According to r2SCAN+rVV10, Ga2SiSe [I-42d, no. 122] has a total spin moment of 0.00 μB/formula unit.

At the DFT (r2SCAN) level, BaCrS2 [P4/nmm, no. 129] shows a total spin moment of 0.00 μB/formula unit.